First-principles data

r²SCAN+rVV10 gives Ni2TaAl in Fm-3m a volume of the unit cell (Z = 4) of 207.5 Å³. PET-MAD-S 1.6 (machine-learned potential) predicts that Ti₃Mo₃RhCu in R3, #146 has a unit cell volume (hexagonal axes, Z = 3) of 358.4 Å³. DFT-r2SCAN predicts that Nb3GaN in Cmcm has a conventional cell volume of 290.4 Å³ and a number of formula units Z of 4. DFT-r2SCAN predicts that Ag₂SiS₃ in Cc, #9 has a volume of the unit cell (Z = 4) of 506.9 Å³. optB86b-vdW gives Sb(OH)2Br in Fmm2 a volume of the conventional unit cell (24 atoms) of 470.4 Å³ and a volume per atom of 19.60 Å³. PET-MAD-S 1.6 (machine-learned potential) gives WMoSiN in Pmm2, #25 a unit cell volume of 51.05 Å³ and a number of formula units Z of 1. r²SCAN+rVV10 gives ZnAlBS₄ in I4̄, #82 a volume of the conventional unit cell of 259.0 Å³ and a number of formula units Z of 2. DFT-r2SCAN gives Cs₂PdNiH₆ in P3̄m1, #164 a cell volume V (Z = 1) of 167.6 Å³. SevenNet-0 (machine-learned potential) predicts that IrPd₂AgO₆ in R3, #146 has a unit cell volume (hexagonal axes) of 362.4 Å³ and a number of formula units Z of 3. r²SCAN+rVV10 gives CsAgMgTe₂ in I4̄m2, #119 a volume of the unit cell (Z = 2) of 328.7 Å³. DFT-r2SCAN gives TiFeB₆ in Pmn2₁, #31 a conventional cell volume (Z = 6) of 368.6 Å³. DFT-r2SCAN gives InAlO3 in R3c a unit cell volume (hexagonal axes) of 305.3 Å³, a number of atoms in the cell of 30 and a volume per atom of 10.18 Å³. PET-OMat-S (machine-learned potential) predicts that TaNbB₄ in Immm, #71 has a unit cell volume of 111.4 Å³, a number of formula units Z of 2 and a volume per atom of 9.280 Å³. DFT-PBEsol predicts that Ga₂ZnSnN₄ in Pm, #6 has a volume of the unit cell (8 atoms) of 99.04 Å³. r²SCAN+rVV10 predicts that Mo₃Se₂S₄ in Cmcm, #63 has a cell volume V of 682.9 Å³ and a number of formula units Z of 4. DFT-PBEsol predicts that VPt₆Pd in P4/mmm, #123 has a unit-cell volume of 116.9 Å³, a number of atoms in the cell of 8 and a volume per atom of 14.61 Å³. DFT-PBEsol predicts that CaV₂O₆ in C2/m, #12 has a cell volume (18 atoms) of 261.6 Å³. DFT-r2SCAN predicts that Y₃Ag₃Si₂Ge in P6̄2m, #189 has a unit cell volume of 182.3 Å³ and a number of formula units Z of 1. r²SCAN+rVV10 gives HoAu₂ in I4/mmm, #139 a volume of the unit cell of 120.5 Å³ and a number of formula units Z of 2. DFT-r2SCAN gives Rb₂AgPbF₆ in Fm3̄m, #225 a conventional cell volume of 756.0 Å³, a number of formula units Z of 4 and a volume per atom of 18.90 Å³. PBEsol+U gives CdMg₃Se₃Te in R3m, #160 a cell volume V (hexagonal axes) of 678.3 Å³ and a number of formula units Z of 3. DFT-r2SCAN predicts that Ti₉Zn₃C₂N in P3̄m1, #164 has a unit cell volume of 211.0 Å³ and a number of formula units Z of 1. HSE12s gives Zr₂WC₂ in P4/mbm, #127 a volume of the unit cell of 127.7 Å³ and a number of atoms in the cell of 10. DFT-PBEsol gives A15 Ta a volume of the conventional unit cell of 145.1 Å³, a number of atoms in the cell of 8 and a volume per atom of 18.14 Å³.